BaBO₂(OH) (P2₁/c) was studied in r2SCAN, where its hole mass (at 22° from [101]) equals 1.6 m_e, its hole mass (along b) equals 7.0 m_e and its hole mass (at 19° from [10−1]) equals 9.5 m_e.

orthorhombic SiSe₂ was studied in r2SCAN+rVV10, where its hole mass (along c) equals 1.1 m_e, its hole mass (along a) equals 1.2 m_e and its hole mass (along b) equals 3.4 m_e.

Within r2SCAN+U, the radium iron fluoride RaFeF₆ (C2/m) is found to have a hole mass (along b) of 1.6 m_e, a hole mass (at 14° from the normal to the ab plane) of 1.9 m_e and a hole mass (at 14° from a) of 43 m_e.

Hf₂ON₂ (P2/c) was studied in r2SCAN, where its hole mass (at 6° from [101]) equals 0.74 m_e, its hole mass (at 12° from [10−1]) equals 1.7 m_e and its hole mass (along b) equals 2.1 m_e.

the europium tungsten oxide Eu₂W₃O₁₂ (C2/c) was studied in r2SCAN, where its hole mass (at 16° from [10−1]) equals 8.8 m_e, its hole mass (at 8° from [101]) equals 13 m_e and its hole mass (along b) equals 24 m_e.

Within r2SCAN, the sodium rhenium oxide Na₄ReO₅ (P1̄) is found to have a hole mass (at 9° from [011]) of 11 m_e, a hole mass (at 17° from [1−11]) of 27 m_e and a hole mass (at 13° from [110]) of 32 m_e.

Within r2SCAN+rVV10, the calcium arsenide Ca₅As₄ (Cmce) is found to have a hole mass (along c) of 0.40 m_e, a hole mass (along b) of 0.61 m_e and a hole mass (along a) of 2.8 m_e.

C₆H₈BaO₁₀S₂ (P1̄) was studied in r2SCAN+rVV10, where its hole mass (along a) equals 5.4 m_e and its hole mass (along c) equals 19 m_e.

Within r2SCAN, BiTiBO₅ (C2/c) is found to have a hole mass (along b) of 0.74 m_e, a hole mass (at 12° from the normal to the bc plane) of 1.0 m_e and a hole mass (at 12° from c) of 2.6 m_e.

Within r2SCAN+rVV10, C₅H₃BrO₂ (Pna2₁) is found to have a hole mass (along c) of 4.3 m_e, a hole mass (along b) of 7.9 m_e and a hole mass (along a) of 31 m_e.

Within r2SCAN+U, the cesium tungsten fluoride CsWF₆ (C2/c) is found to have a hole mass (at 10° from [10−1]) of 42 m_e.

Rb₂Nb(IO₃)₆ (R3̄) was studied in r2SCAN, where its hole mass (in the ab plane) equals 24 m_e and its hole mass (along c) equals 30 m_e.

the aluminum rhodium neptunium oxide AlRhNpO₆ (P4₂nm) was studied in r2SCAN, where its hole mass (in the ab plane) equals 6.7 m_e and its hole mass (along c) equals 1.8 m_e.

Within r2SCAN, NaLiZn2F8 (C2/m) is found to have a hole mass (at 4° from [101]) of 6.1 m_e, a hole mass (along b) of 7.7 m_e and a hole mass (along [10−1]) of 16 m_e.

Cs2Pt (P63/mmc) was studied in r2SCAN, where its hole mass (in the ab plane) equals 14 m_e and its hole mass (along c) equals 4.2 m_e.

Within r2SCAN, HgVAsO₆ (P312) is found to have a hole mass (in the ab plane) of 1.4 m_e and a hole mass (along c) of 0.65 m_e.